When F<sub>6</sub>InSc (space group No. 148) is calculated with PBE, the magnetic moment is 0.00 μB per formula unit.